Computed values

Calculations on beryllium sulfide (BeS) (P$\bar{3}$m1) with r2SCAN+D3(BJ) yield a unit cell volume of 62.33 Å³, a number of atoms in the cell of 4 and a volume per atom of 15.58 Å³.
Calculations on Hf2GeSiO8 (I-4) with DFT (PBEsol) yield a unit cell volume (24 atoms) of 237.7 Å³.
With r2SCAN meta-GGA, we obtain for rubidium magnesium manganese antimonide (RbMgMnSb$_2$) (P4$_2$22) a conventional cell volume of 633.2 Å³ and a number of atoms in the cell of 20.
Calculations on zinc tin copper oxide (ZnSn$_2$CuO$_4$) (P4mm) with DFT (PBE) yield a unit-cell volume (8 atoms) of 131.6 Å³.